First-principles data

* C2GeSi3 [Imm2, No. 44]: GGA-PBEsol unit-cell volume 156.4 Å³, number of formula units Z 2, volume per atom 13.03 Å³
* chalcopyrite N2SnZn: r²SCAN+rVV10 unit-cell volume 213.8 Å³, number of formula units Z 4
* AlSi3C3N [Pm]: r²SCAN unit-cell volume (Z = 1) 82.85 Å³
* rock salt SbY: MACE-MPA-0 (machine-learned potential) unit-cell volume 240.6 Å³, number of atoms in the cell 8
* CoFe2IrSc4 [R-3m, No. 166]: MACE-MPA-0 (machine-learned potential) unit-cell volume (hexagonal axes) 380.7 Å³, number of atoms in the cell 24, volume per atom 15.86 Å³
* Pb3GeSn2 [Imm2]: PET-OMAD-S (machine-learned potential) unit-cell volume 429.2 Å³, number of atoms in the cell 12
* As4Cd2PbSi [I-4, No. 82]: r²SCAN+rVV10 unit-cell volume 424.0 Å³, number of formula units Z 2
* Bi3AsS3Te3 [Pm]: r²SCAN+D3(BJ)-ATM unit-cell volume 292.9 Å³, number of formula units Z 1, volume per atom 29.29 Å³
* wurtzite ZnTe [P63mc]: Stillinger-Weber (force field) unit-cell volume (4 atoms) 113.5 Å³
* LaNiSc2 [P4/mmm, No. 123]: r²SCAN+rVV10 unit-cell volume (Z = 1) 89.95 Å³
* Zn2TeSe [Cm]: MACE-MPA-0 (machine-learned potential) unit-cell volume (16 atoms) 495.6 Å³, volume per atom 30.98 Å³
* O2PbSTi [Pmm2, No. 25]: MACE-MPA-0 (machine-learned potential) (remark: doubtful: it relaxed to a cell whose proportions differ from the given one's by over 8%) unit-cell volume 86.70 Å³, number of atoms in the cell 5
* Ag3AsO4 [R3c, No. 161]: r²SCAN unit-cell volume (hexagonal axes) 694.6 Å³, number of formula units Z 6
* MoSe6SnZr [P3m1, No. 156]: rVV10 unit-cell volume 222.4 Å³, number of formula units Z 1
* CuK2S4V [Fddd, No. 70]: r²SCAN unit-cell volume 1595 Å³, number of atoms in the cell 64, volume per atom 24.92 Å³
* GaYb2 [Pnma, No. 62]: r²SCAN unit-cell volume (12 atoms) 310.9 Å³
* Pb2CuO2F2 [Fmmm]: GGA-PBEsol unit-cell volume (Z = 4) 416.3 Å³, volume per atom 14.87 Å³
* Ge3Pd2 [P63/mmc, No. 194]: PET-OMAD-S (machine-learned potential) unit-cell volume (Z = 2) 172.0 Å³, volume per atom 17.20 Å³
* AlC2Nb4Sb [P-6m2, No. 187]: r²SCAN unit-cell volume (8 atoms) 122.1 Å³
* Co2Rb2S4Zn [P42/nnm, No. 134]: r²SCAN unit-cell volume 414.4 Å³, number of formula units Z 2
* Ba8Nb7O24 [P3m1, No. 156]: r²SCAN unit-cell volume (Z = 1) 564.7 Å³
* BaO3Ru [P21/m, No. 11]: GGA-PBEsol unit-cell volume 135.8 Å³, number of atoms in the cell 10
* NaVSi2O6 [C2/c]: r²SCAN+D4 unit-cell volume 423.2 Å³, number of formula units Z 4
* GdAlO3 perovskite [Pnma]: PBE0 unit-cell volume (20 atoms) 207.0 Å³, volume per atom 10.35 Å³
* Ge2LaMn6Sn4 [P6/mmm, No. 191]: r²SCAN unit-cell volume (13 atoms) 252.3 Å³
* RuZr4 [P-1, No. 2]: PET-OMAD-S (machine-learned potential) unit-cell volume 99.73 Å³, number of formula units Z 1, volume per atom 19.95 Å³
* Fe2MnNi6Pd3 [Pmm2, No. 25]: GGA-PBEsol unit-cell volume 142.8 Å³, number of formula units Z 1
* Al8Ir5Os2 [Cmmm, No. 65]: r²SCAN unit-cell volume (60 atoms) 807.0 Å³
* Y4Pd2InGe4 [C2/m]: r²SCAN unit-cell volume 457.8 Å³, number of atoms in the cell 22
* BaPdSn [P63/mmc, No. 194]: vdW-DF-C09 unit-cell volume (Z = 2) 176.4 Å³, volume per atom 29.40 Å³
* Co7Fe8Rh3 [P4/mbm, No. 127]: r²SCAN unit-cell volume 432.7 Å³, number of formula units Z 2
* K6P3Tl [P1, No. 1]: r²SCAN+rVV10 unit-cell volume (10 atoms) 318.5 Å³